Calculations on Sc₁₀Ge₃Sb₃ (space group P6̄2m, #189) with r2SCAN meta-GGA yield a stiffness matrix element C11 of 177 GPa, a stiffness matrix element C12 of 63.8 GPa, a stiffness matrix element C13 of 37.5 GPa, a stiffness matrix element C33 of 144 GPa and a stiffness matrix element C44 of 56.9 GPa.